First-principles data

LiMn2Si4B24 (space group P1) by DFT-r2SCAN -> max. atomic moment 3.62 μ_B, volume magnetization μ_0M 0.00 T, energy gain of the FM state over the most stable alternative spin configuration -53 meV per magnetic atom